Computed values

## Cs2TlCuBr4 (space group Cmcm)
r²SCAN+rVV10 results
field gradient Vzz (Cu): 3.16 ×10²¹ V/m²
field gradient's asymmetry (Cu): 0.80
quadrupole coupling size (Cu): 16.8 MHz
highest NQR line (Cu): 9.26 MHz

## Ca3SiO4Cl2 (space group P2_1/c)
r2SCAN results
field gradient Vzz (Si): 1.82 ×10²¹ V/m²
field gradient's asymmetry (Si): 0.32

## Ta4Mn3Fe (space group Pmmm)
r2SCAN results
field gradient Vzz (Fe): 1.11 ×10²¹ V/m²
field gradient's asymmetry (Fe): 0.27

## Zn2Ga2Sn (space group I4/mmm)
r2SCAN results
field gradient Vzz (Ga): -4.55 ×10²¹ V/m²
field gradient's asymmetry (Ga): 0.00
quadrupole coupling size (Ga): 18.8 MHz
highest NQR line (Ga): 9.41 MHz
field gradient Vzz (Sn): 4.53 ×10²¹ V/m²
field gradient's asymmetry (Sn): 0.00

## Sr2Fe2O5 (space group Ima2)
r²SCAN+U results
field gradient Vzz (Sr): 3.95 ×10²¹ V/m²
field gradient's asymmetry (Sr): 0.26
quadrupole coupling size (Sr): 29.1 MHz
highest NQR line (Sr): 4.83 MHz

## BaPdZnSb2 (space group P4/nmm)
r²SCAN+rVV10 results
field gradient Vzz (Ba): 4.12 ×10²¹ V/m²
field gradient's asymmetry (Ba): 0.00
quadrupole coupling size (Ba): 23.5 MHz
highest NQR line (Ba): 11.8 MHz
field gradient Vzz (Pd): -2.99 ×10²¹ V/m²
field gradient's asymmetry (Pd): 0.00

## MnGaIBr4 (space group P-1)
r²SCAN+U+rVV10 results
field gradient Vzz (Mn): 3.12 ×10²¹ V/m²
field gradient's asymmetry (Mn): 0.90
quadrupole coupling size (Mn): 24.9 MHz
highest NQR line (Mn): 6.69 MHz
field gradient Vzz (Ga): 2.97 ×10²¹ V/m²
field gradient's asymmetry (Ga): 0.35

## NaV6O11 (space group Cmc21)
r²SCAN+U results
field gradient Vzz (Na): -0.47 ×10²¹ V/m²
field gradient's asymmetry (Na): 0.25
quadrupole coupling size (Na): 1.17 MHz
highest NQR line (Na): 0.593 MHz

## CaPtV2O8 (space group P-3m1)
r2SCAN results
field gradient Vzz (Ca): -5.11 ×10²¹ V/m²
field gradient's asymmetry (Ca): 0.00
quadrupole coupling size (Ca): 5.04 MHz
highest NQR line (Ca): 1.08 MHz
field gradient Vzz (V): 0.65 ×10²¹ V/m²
field gradient's asymmetry (V): 0.00

## Cr5Rh6Ge (space group Immm)
r2SCAN results
field gradient Vzz (Ge): 2.46 ×10²¹ V/m²
field gradient's asymmetry (Ge): 0.08
quadrupole coupling size (Ge): 11.7 MHz
highest NQR line (Ge): 1.94 MHz

## Sc3MgN (space group C2/m)
r2SCAN results
field gradient Vzz (Mg): 0.58 ×10²¹ V/m²
field gradient's asymmetry (Mg): 0.81
quadrupole coupling size (Mg): 2.78 MHz
highest NQR line (Mg): 0.758 MHz
field gradient Vzz (N): 0.80 ×10²¹ V/m²
field gradient's asymmetry (N): 0.23

## CsAgV2Cl8 (space group P-3)
r²SCAN+U+rVV10 results
field gradient Vzz (V): -0.112 ×10²¹ V/m²
field gradient's asymmetry (V): 0.00
quadrupole coupling size (V): 0.141 MHz
highest NQR line (V): 0.030 MHz

## Cs3CaCd2Br9 (space group P-3m1)
r²SCAN+rVV10 results
field gradient Vzz (Ca): -0.034 ×10²¹ V/m²
field gradient's asymmetry (Ca): 0.00
quadrupole coupling size (Ca): 0.033 MHz
highest NQR line (Ca): 0.007 MHz
field gradient Vzz (Cd): 0.056 ×10²¹ V/m²
field gradient's asymmetry (Cd): 0.00

## CdGaSbO5 (space group C2/c)
r2SCAN results
field gradient Vzz (Sb): -4.07 ×10²¹ V/m²
field gradient's asymmetry (Sb): 0.49
quadrupole coupling size (Sb): 53.4 MHz
highest NQR line (Sb): 15.4 MHz

## AgNiRuF6 (space group P-31c)
r²SCAN+U results
field gradient Vzz (Ru): 18.2 ×10²¹ V/m²
field gradient's asymmetry (Ru): 0.00
quadrupole coupling size (Ru): 202 MHz
highest NQR line (Ru): 60.6 MHz
field gradient Vzz (F): -10.3 ×10²¹ V/m²
field gradient's asymmetry (F): 0.86

## MgCd3Br8 (space group R-3m)
r²SCAN+rVV10 results
field gradient Vzz (Mg): 0.08 ×10²¹ V/m²
field gradient's asymmetry (Mg): 0.00
quadrupole coupling size (Mg): 0.386 MHz
highest NQR line (Mg): 0.116 MHz
field gradient Vzz (Cd): 1.20 ×10²¹ V/m²
field gradient's asymmetry (Cd): 0.23